Simulation summary

cubic SiC$_7$ (P-43m, cubic) was studied in DFT-PBEsol, where its unit-cell volume (8 atoms) equals 54.48 Å³ and its volume per atom equals 6.810 Å³.

Within PBE0, rhombohedral ZnPd$_3$O$_7$ (R-3, rhombohedral) is found to have a unit-cell volume (hexagonal axes, Z = 6) of 775.5 Å³ and a volume per atom of 11.75 Å³.

cubic Li$_2$RhGa (F-43m, cubic) was studied in rev-vdW-DF2, where its unit-cell volume equals 214.3 Å³, its number of formula units Z equals 4 and its volume per atom equals 13.39 Å³.

Within PET-OMat-S (machine-learned potential), monoclinic Li$_2$InAlS$_2$Se$_2$ (C2, monoclinic) is found to have a unit-cell volume (16 atoms) of 374.7 Å³ and a volume per atom of 23.42 Å³.

monoclinic Bi$_2$TeO$_6$ (P2$_1$/c, monoclinic) was studied in DFT-PBEsol, where its unit-cell volume (Z = 2) equals 238.3 Å³.

cubic PtTiSi (F-43m, cubic) was studied in DFT-r2SCAN, where its unit-cell volume equals 196.0 Å³ and its number of atoms in the cell equals 12.

wurtzite AlAs (P63mc) was studied in MACE-MPA-0+D3(BJ) (machine-learned potential), where its unit-cell volume equals 91.59 Å³ and its number of formula units Z equals 2.

Within r2SCAN+rVV10, InGaS2 (P-1) is found to have a unit-cell volume (8 atoms) of 178.5 Å³.

cubic HfRh$_3$B (Pm-3m, cubic) was studied in DFT-r2SCAN, where its unit-cell volume (5 atoms) equals 68.75 Å³.

Within DFT-r2SCAN, tetragonal Y$_2$BiO$_2$ (I4/mmm, tetragonal) is found to have a unit-cell volume of 201.9 Å³ and a number of formula units Z of 2.

cubic plutonium dodecaboride (PuB$_{12}$) (Fm-3m, cubic) was studied in PET-OMat-S (machine-learned potential), where its unit-cell volume (52 atoms) equals 416.1 Å³.

tetragonal Nb$_5$Se$_2$ (I4/mmm, tetragonal) was studied in r2SCAN+rVV10, where its unit-cell volume (Z = 2) equals 264.5 Å³.

Within DFT-r2SCAN, orthorhombic Hf$_4$Ta$_2$PbB$_8$Bi (Imm2, orthorhombic) is found to have a unit-cell volume (Z = 2) of 446.4 Å³ and a volume per atom of 13.95 Å³.

monoclinic AlB$_5$Sb$_5$As (Pm, monoclinic) was studied in DFT-HSE06, where its unit-cell volume (12 atoms) equals 225.5 Å³.

Within DFT-r2SCAN, orthorhombic Rb$_3$YP$_2$ (Ibam, orthorhombic) is found to have a unit-cell volume of 907.0 Å³ and a number of atoms in the cell of 24.

MgSc2GeO6 (P21/c) was studied in DFT-r2SCAN, where its unit-cell volume equals 199.4 Å³ and its number of formula units Z equals 2.

Within DFT-r2SCAN, orthorhombic In$_2$Ga$_3$P$_2$As$_3$ (Imm2, orthorhombic) is found to have a unit-cell volume of 477.7 Å³, a number of atoms in the cell of 20 and a volume per atom of 23.89 Å³.

Within DFT-r2SCAN, orthorhombic ScHfW$_2$B$_6$ (Amm2, orthorhombic) is found to have a unit-cell volume of 199.4 Å³, a number of atoms in the cell of 20 and a volume per atom of 9.970 Å³.

tetragonal Ru$_3$Pt$_2$Ni (P4/mmm, tetragonal) was studied in MACE-MPA-0 (machine-learned potential), where its unit-cell volume (Z = 1) equals 83.80 Å³.

CoP2O7 (P21/c) was studied in r2SCAN+U, where its unit-cell volume equals 456.4 Å³ and its number of atoms in the cell equals 40.

Within rev-vdW-DF2, tetragonal PtNiSi$_2$ (P4mm, tetragonal) is found to have a unit-cell volume (Z = 1) of 53.46 Å³.

Within PET-OMat-S (machine-learned potential), orthorhombic Bi$_2$S$_2$Se (Pnnm, orthorhombic) is found to have a unit-cell volume (10 atoms) of 308.9 Å³ and a volume per atom of 30.89 Å³.

Ba4Ir3O10 (P21/c) was studied in DFT-r2SCAN, where its unit-cell volume (34 atoms) equals 510.0 Å³ and its volume per atom equals 15.00 Å³.

rhombohedral Ce$_2$Rh$_3$Al (R-3m, rhombohedral) was studied in DFT-PBEsol, where its unit-cell volume (hexagonal axes) equals 314.5 Å³ and its number of atoms in the cell equals 18.

Within DFT-PBEsol, monoclinic NaLiTaNbTe$_4$ (C2/m, monoclinic) is found to have a unit-cell volume (32 atoms) of 746.1 Å³.

rhombohedral Y$_2$Rh$_3$Ge (R-3m, rhombohedral) was studied in r2SCAN+SOC, where its unit-cell volume (hexagonal axes) equals 317.7 Å³, its number of formula units Z equals 3 and its volume per atom equals 17.65 Å³.

Within DFT-PBEsol, monoclinic Rb$_2$NaRhI$_4$Br$_2$ (C2/m, monoclinic) is found to have a unit-cell volume (20 atoms) of 745.9 Å³.

rhombohedral Pb$_3$Cd$_2$Se$_5$ (R-3m, rhombohedral) was studied in MACE-MPA-0 (machine-learned potential), where its unit-cell volume (hexagonal axes) equals 819.7 Å³ and its number of atoms in the cell equals 30.

monoclinic Cu$_3$Ag$_3$Sn$_2$Bi$_2$ (Pm, monoclinic) was studied in PET-OMat-S (machine-learned potential), where its unit-cell volume equals 205.9 Å³ and its number of atoms in the cell equals 10.

FrCmTe4 (P4/nbm) was studied in r2SCAN+rVV10, where its unit-cell volume equals 459.5 Å³ and its number of atoms in the cell equals 12.

Within PET-OMat-S (machine-learned potential), Ta2NbN3 (P-6) is found to have a unit-cell volume (6 atoms) of 69.87 Å³.

Zn2SSe (I-42d) was studied in DFT-r2SCAN, where its unit-cell volume equals 337.4 Å³ and its number of formula units Z equals 4.